Within PW91, Zr2V (space group P-6m2) is found to have a volume of the conventional unit cell of 60.08 Å³ and a number of formula units Z of 1.

monoclinic Cd₂CrSbO₆ (space group P2₁/c, #14) was studied in DFT (PBE), where its unit-cell volume (20 atoms) equals 233.4 Å³ and its volume per atom equals 11.67 Å³.

AgAlTeSe (space group Cc) was studied in r2SCAN meta-GGA, where its conventional cell volume equals 441.0 Å³, its number of atoms in the cell equals 16 and its volume per atom equals 27.56 Å³.

Within r2SCAN+rVV10, tetragonal FeCuAsI (space group P4/nmm, #129) is found to have a cell volume V of 166.2 Å³, a number of formula units Z of 2 and a volume per atom of 20.78 Å³.

In4GaN4Sb (space group R3m) was studied in SevenNet-l3i5 (machine-learned potential), where its unit-cell volume (hexagonal axes, Z = 3) equals 546.7 Å³.

trigonal SrAu₂Te₂ (space group P-3m1, #164) was studied in rev-vdW-DF2, where its cell volume equals 149.1 Å³, its number of atoms in the cell equals 5 and its volume per atom equals 29.82 Å³.

tetragonal MnFeCo₆ (space group P4/mmm, #123) was studied in PET-OMat-S (machine-learned potential), where its cell volume equals 88.28 Å³ and its number of formula units Z equals 1.

V6AlSb (space group Pm-3) was studied in r2SCAN meta-GGA, where its unit cell volume (8 atoms) equals 114.2 Å³ and its volume per atom equals 14.27 Å³.

Mg2Hg2SSe3 (space group P3m1) was studied in PET-OMAD-S (machine-learned potential), where its volume of the conventional unit cell equals 212.4 Å³ and its number of formula units Z equals 1.

Within r2SCAN meta-GGA, TaNbIrPd (space group Pmmm) is found to have a cell volume of 63.60 Å³ and a number of atoms in the cell of 4.

hexagonal Pb₂CSn (space group P6₃mc, #186) was studied in DFT (PBE), where its cell volume V equals 211.9 Å³ and its number of formula units Z equals 2.

trigonal Eu₂HIF₂ (space group P3m1, #156) was studied in r2SCAN meta-GGA, where its volume of the unit cell (6 atoms) equals 116.3 Å³.

Within DFT (PBE), Zn2SeTe (space group P3m1) is found to have a unit cell volume of 106.2 Å³ and a number of formula units Z of 1.

monoclinic W₆Ag (space group C2/m, #12) was studied in PET-OMat-S (machine-learned potential), where its volume of the unit cell equals 228.5 Å³, its number of atoms in the cell equals 14 and its volume per atom equals 16.32 Å³.

CaLuS2 (space group P63/mmc) was studied in mBEEF, where its cell volume equals 170.2 Å³, its number of atoms in the cell equals 8 and its volume per atom equals 21.27 Å³.

rhombohedral NaBO₂ (space group R-3c, #167) was studied in optB86b-vdW, where its conventional cell volume (hexagonal axes) equals 781.9 Å³ and its number of atoms in the cell equals 72.

LiY4Co3C4 (space group Fmmm) was studied in r2SCAN meta-GGA, where its volume of the unit cell equals 752.6 Å³, its number of formula units Z equals 4 and its volume per atom equals 15.68 Å³.

Ga4Al3As7 (space group R3m) was studied in PET-OMAD-S (machine-learned potential), where its cell volume (hexagonal axes, Z = 3) equals 957.4 Å³ and its volume per atom equals 22.79 Å³.

Within r2SCAN meta-GGA, trigonal InAuPdSn (space group P3m1, #156) is found to have a cell volume V (Z = 1) of 85.02 Å³.

monoclinic Re₄Os₂Ir (space group P2₁/m, #11) was studied in r2SCAN meta-GGA, where its volume of the unit cell (14 atoms) equals 201.0 Å³ and its volume per atom equals 14.36 Å³.

tetragonal Ni₂Pd₅Sn (space group P4/mmm, #123) was studied in r2SCAN meta-GGA, where its unit cell volume (Z = 1) equals 116.0 Å³.

monoclinic FeCo₄Ni₈ (space group C2/m, #12) was studied in EAM (force field), where its unit cell volume (Z = 2) equals 286.6 Å³.

rhombohedral ordered Sn₀.₁₂₅Si₀.₈₇₅ (space group R3, #146) was studied in GFN1-xTB (tight binding), where its unit cell volume (hexagonal axes, 24 atoms) equals 493.0 Å³ and its volume per atom equals 20.54 Å³.

BaMg2AgIn (space group I4mm) was studied in HISS+SOC, where its conventional cell volume (Z = 2) equals 289.3 Å³ and its volume per atom equals 28.93 Å³.